Simulation summary

We ran GFN1-xTB (tight binding) on Ge₂Si [#156] and found that its unit cell volume is 141.2 Å³, its number of atoms in the cell is 6 and its volume per atom is 23.53 Å³. We ran optB88-vdW on MoSeTe [#187] and found that its cell volume V (Z = 2) is 141.9 Å³. We ran rVV10 on C8H7SbSe2 [P21] and found that its conventional cell volume is 499.8 Å³, its number of atoms in the cell is 36 and its volume per atom is 13.88 Å³. When CuGaF6 [R32] is calculated with PBE, the unit cell volume (hexagonal axes) is 597.6 Å³, the number of atoms in the cell is 48 and the volume per atom is 12.45 Å³. We ran r²SCAN+SOC on Au₄AgSn₃ [#25] and found that its unit cell volume (8 atoms) is 176.1 Å³ and its volume per atom is 22.02 Å³. When In₅Ga₂As₇ [#160] is calculated with MACE-MPA-0 (machine-learned potential), the cell volume V (hexagonal axes, 42 atoms) is 1181 Å³. We ran r²SCAN on Hf₂CoRh [#123] and found that its unit cell volume is 66.76 Å³ and its number of formula units Z is 1. When BaSrHfSnO₆ [#216] is calculated with SevenNet-l3i5 (machine-learned potential), the cell volume (Z = 4) is 575.9 Å³.